Computed values

[r2SCAN with HSE06 band edges] GaInO₃ (R3̄), Gaᵢ center, in the growth that favours it most (remark: further charges may be stable): energy of defect formation with the Fermi level at the gap centre = -1.97 eV